## CaSc4Sb5 [No. 71]
r²SCAN+rVV10 results
E above hull: 41 meV atom⁻¹
cohesive energy E_c: 4.39 eV per atom
DOS at E_F: 0.22 per eV per atom
bare electronic specific heat coefficient γ: 5.3 mJ/(mol K²)
density ρ: 5.23 g cm⁻³
heat of formation with spin-orbit effects included: -1.085 eV per atom